Simulation summary

At the PET-OMat-S (machine-learned potential) level, tetragonal SrNiPb3 intermetallic (space group I4mm, no. 107) shows a unit cell volume (Z = 2) of 280.9 Å³.
According to LAK, trigonal strontium ruthenium selenide SrRu2Se6 (space group P-31m, no. 162) has a unit cell volume (Z = 1) of 214.4 Å³.
At the PBEsol level, LiFeS2 (space group I-42d) shows a cell volume V (16 atoms) of 303.1 Å³.
According to r2SCAN, Sc3In2N5 (space group I4/mmm) has a unit cell volume of 239.8 Å³ and a number of atoms in the cell of 20.
According to LDA, monoclinic SnCu2STeSe (space group P21, no. 4) has a volume of the conventional unit cell (12 atoms) of 273.9 Å³.
At the r2SCAN+U level, tetragonal strontium manganese oxide Sr2MnO4 (space group I4/mmm, no. 139) shows a volume of the unit cell (Z = 2) of 179.3 Å³ and a volume per atom of 12.81 Å³.
According to r2SCAN+rVV10, orthorhombic In4SbAs3 (space group Pmn21, no. 31) has a conventional cell volume of 474.4 Å³ and a number of formula units Z of 2.
According to r2SCAN, tetragonal lead aluminum hafnium oxide PbAl2HfO6 (space group P4/mmm, no. 123) has a unit cell volume (10 atoms) of 100.9 Å³.